DFT results

r2SCAN+U shifted to the HSE06 gap gives FeHfF6 [P-1] a real part of the refractive index at 589 nm with the electric field 56° off the a axis of 1.48, a real part of the refractive index at 589 nm with the electric field 34° off the a axis of 1.49 and a principal refractive index at 589 nm (axis inclined 34° to c) of 1.50.
HSE06 gives monoclinic C<sub>12</sub>H<sub>16</sub>Br<sub>2</sub>CuN<sub>4</sub>O<sub>4</sub> [P2<sub>1</sub>/c] a calculated band gap of 3.94 eV.
r²SCAN gives trigonal Tm<sub>2</sub>O<sub>2</sub>(CN<sub>2</sub>) [P-3m1] a Tm phonon band center of 146 cm^-1, a C phonon band center of 861 cm^-1, an O phonon band center of 470 cm^-1 and a N phonon band center of 564 cm^-1.
r²SCAN gives monoclinic Hf<sub>3</sub>ZrS<sub>8</sub> [P2/m] a min. optical phonon freq. at Γ (imag. as negative) of 54.95 cm^-1, a mean phonon thermal conductivity κ<sub>ph</sub> at a temperature of 300 K of 3.666 W/(m·K) and a mean phonon thermal conductivity κ<sub>ph</sub> at 300 K, excluding phonon-isotope scattering of 3.681 W/(m·K).
r2SCAN+rVV10 with HSE06 band edges gives orthorhombic Sr<sub>3</sub>As<sub>4</sub>(110) on top of cubic CrN(100) an E<sub>v</sub>(Sr<sub>3</sub>As<sub>4</sub>) - E<sub>v</sub>(CrN) of 0.39 eV and an E<sub>c</sub>(Sr<sub>3</sub>As<sub>4</sub>) - E<sub>c</sub>(CrN) of -0.10 eV.
r²SCAN gives GeSiC2 [P3m1] a net magnetic moment μ of 0.00 μB/atom.
r2SCAN+rVV10 gives monoclinic C<sub>10</sub>H<sub>16</sub>Cl<sub>3</sub>N<sub>5</sub>Os [C2/c] a splitting of the top two valence bands of 0.00 eV.
r²SCAN gives hexagonal Y<sub>3</sub>RuIn<sub>3</sub>Ge<sub>2</sub> [P-62m] an interband contribution to ε<sub>2</sub> at 0.5 eV of 8.6, an interband contribution to ε<sub>2</sub> at 0.75 eV of 14, an interband contribution to ε<sub>2</sub> at 1 eV of 19, an interband contribution to ε<sub>2</sub> at 1.25 eV of 19, an interband contribution to ε<sub>2</sub> at 1.5 eV of 20 and an interband contribution to ε<sub>2</sub> at 2 eV of 17.
r2SCAN with HSE06's shift predicts that amorphous Si62N32H6 at 2.383 g/cm³ (remark: a learned potential made the glass; this method failed a lab check: refractive index) has an optical constant n at 633 nm of 3.190.
r²SCAN predicts that BaZnGa [C2/m] has a second-order elastic constant C<sub>46</sub> of 5.5 GPa.
r²SCAN predicts that tetragonal Zr<sub>2</sub>Ru<sub>5</sub>B<sub>2</sub>Sb [P4/mbm] has an unscreened Drude plasma frequency ħω_p of 2.64 eV, a smallest principal value of unscreened ħω_p of 1.71 eV, a lowest plasmon energy of 22.08 eV, a solar absorptance α<sub>s</sub> (opaque) of 50 %, a T<sub>vis</sub> of a 10 nm film of 17 % and a width of the hyperbolic region of 0.00 eV.
MACE-MPA-0 (machine-learned potential) predicts that cubic Mg<sub>4</sub>Au<sub>4</sub>GaSn<sub>3</sub> [P-43m] has a modulus of rigidity (Hill average) of 22.58 GPa, a Hill Young's modulus E<sub>H</sub> of 60.56 GPa, an elastic stiffness coefficient c<sub>11</sub> of 85.75 GPa, an elastic stiffness coefficient c<sub>12</sub> of 52.50 GPa, an elastic stiffness coefficient c<sub>44</sub> of 27.71 GPa and a Poisson's ratio (Hill) of 0.341.
r²SCAN gives FeZrTe [F-43m] (at 300 K) a frequency below which phonons contribute 50% of κ<sub>L</sub> of 112 cm^-1 and a frequency below which phonons contribute 90% of κ<sub>L</sub> of 185 cm^-1.
r²SCAN gives Y3ZrN4 [Cmmm] an average volume per atom of 13.8 Å³ per atom.
r2SCAN+rVV10 gives orthorhombic RbMgNpTe<sub>3</sub> [Cmcm] a Mg NQCC (absolute value) of 4.58 MHz and a highest-frequency Mg NQR line of 1.37 MHz.
r²SCAN gives tetragonal Sr<sub>2</sub>Ag<sub>2</sub>TeSF<sub>2</sub> [P4mm] an average volume of silver atoms by Bader partitioning of 19.6 Å3, an average volume of strontium atoms by Bader partitioning of 17.6 Å3, an average volume of tellurium atoms by Bader partitioning of 36.7 Å3, an average volume of sulfur atoms by Bader partitioning of 26.6 Å3 and an average volume of fluorine atoms by Bader partitioning of 14.3 Å3.
HSE06 predicts that monoclinic Na<sub>5</sub>Cr<sub>3</sub>F<sub>14</sub> [P2<sub>1</sub>/c] has a calculated lowest direct bandgap of 5.11 eV.
r2SCAN+rVV10 gives tetragonal La<sub>5</sub>GeS<sub>4</sub> [I4/m] a second-order elastic constant C<sub>11</sub> of 172 GPa, a second-order elastic constant C<sub>12</sub> of 43.4 GPa, a second-order elastic constant C<sub>13</sub> of 23.5 GPa, a second-order elastic constant C<sub>33</sub> of 191 GPa, a second-order elastic constant C<sub>44</sub> of 27.7 GPa and a second-order elastic constant C<sub>66</sub> of 47.4 GPa.
r2SCAN+rVV10 predicts that ScSb3Te6 [R-3m] has a thermal pressure coefficient along the a axis at 300 K of 1.4 MPa/K, a ∂P<sub>b</sub>/∂T at constant strain at 300 K of 1.4 MPa/K and a temperature derivative of thermal pressure in the c direction at 300 K of 0.96 MPa/K.
r2SCAN with HSE06 band edges gives antisite Ge on the Zn sublattice (Ge<sub>Zn</sub>) in tetragonal CdZnGe<sub>2</sub>P<sub>4</sub> [I-4] an emission bandwidth at 300 K for electron capture by a center of charge +2 of 0.26 eV.
r2SCAN+U predicts that monoclinic CaCo<sub>4</sub>O<sub>8</sub> [C2/m] has a G-modulus of 59.6 GPa, an E-modulus of 150 GPa, a Poisson's ratio of 0.26, a theoretical density of 4.49 g/cm3, a bulk modulus −V(∂P/∂V) of 93.8 GPa and a universal anisotropy index (5G_V/G<sub>R</sub> + K<sub>V</sub>/K<sub>R</sub> − 6) of 2.5.
r2SCAN+SOC predicts that conduction electrons in tetragonal ZrCuSiP [P4/nmm] (remark: The undoped crystal's own electrons and holes change the coefficient by 10 μV/K or more up to 10²¹ per cm³ at 300 K, up to 10²¹ at 600 K and up to 10²¹ at 900 K, and the second set's often at heavier doping and lower temperature too. Those values hang on the overlap, and on giving electrons and holes the same relaxation time. r2SCAN can close a real gap. HSE06 gives these bands no gap) has an absolute Seebeck coefficient S(T = 600 K) at doping level N = 1e+18 cm⁻³ of -14 uV/K, an absolute Seebeck coefficient S(T = 600 K) at doping level N = 1e+19 cm⁻³ of -14 uV/K, an absolute Seebeck coefficient S(T = 600 K) at doping level N = 1e+20 cm⁻³ of -13 uV/K and an absolute Seebeck coefficient S(T = 600 K) at doping level N = 1e+21 cm⁻³ of -9 uV/K.
r2SCAN+rVV10 predicts that monoclinic RbCeSiS<sub>4</sub> [P2<sub>1</sub>] has a principal component of the electric field gradient at the rubidium site of 2.63 ×10²¹ V/m², an EFG asymmetry (Rb) of 0.46, a Rb NQCC (absolute value) of 8.48 MHz, a highest-frequency Rb NQR line of 4.39 MHz, a principal component of the electric field gradient at the silicon site of -1.09 ×10²¹ V/m² and an EFG asymmetry (Si) of 0.43.
PBEsol predicts that Rb2Au2Se3S [Amm2] has an average volume per atom of 28.2 Å³ per atom.
r²SCAN predicts that monoclinic TaCoP [P2<sub>1</sub>/m] has a density of states at the Fermi level of 0.61 per eV per atom.
r²SCAN gives rhombohedral ZnGeAsP [R3m] a colour parameter L* of 65, a CIE 1976 a* coordinate of 1, a b* (CIELAB color) of -2 and a metric chroma C*<sub>ab</sub> of 2.
Boltzmann equation in PET-OMat, on a structure that the potential relaxed and DFT didn't gives monoclinic Fe<sub>4</sub>(PO<sub>4</sub>)<sub>3</sub> [Cc] (temperature: 300) a mode-averaged relative phonon linewidth ⟨Γ/ω⟩ (MLFF + BTE, 300 K) of 2.35 %, an off-diagonal share of the lattice thermal conductivity at 300 K in an MLIP-based BTE calculation of 22.15 %, a fraction of the scattering of heat-carrying phonons arising from four-phonon (4ph) processes at 300 K in a Boltzmann transport calculation with a machine learning interatomic potential (MLIP) of 7.1 % and a Λ<sub>50</sub> at 300 K (phonon BTE, MLIP) of 15.6 nm.
r²SCAN predicts that tetragonal Ca1 Co1 Fe1 Ge2 [I-4m2, #119] has a worst-axis ρ<sub>0λ</sub> of 91.2 ×10⁻¹⁶ Ω m².
r²SCAN predicts that cubic WCrMnAl [F-43m] has an average volume per atom of 13.1 Å³ per atom.
r2SCAN with HSE06 band edges predicts that a Ca interstitial (Ca<sub>i</sub>) in orthorhombic dicalcium silicide (in the growth regime where the defect forms most readily) (remark: further charges may be stable) has a formation energy with the Fermi level at midgap of 2.17 eV.
HSE06 predicts that ScNaSe2 [R3m] has a calculated band gap of 2.38 eV.
r²SCAN predicts that monoclinic Bi<sub>3</sub>O<sub>4</sub>Cl [C2/c] has a G-modulus of 22.4 GPa, an E-modulus of 56.5 GPa, a Poisson's ratio of 0.26, a theoretical density of 7.90 g/cm3, a bulk modulus −V(∂P/∂V) of 39.5 GPa and a universal anisotropy index (5G_V/G<sub>R</sub> + K<sub>V</sub>/K<sub>R</sub> − 6) of 0.57.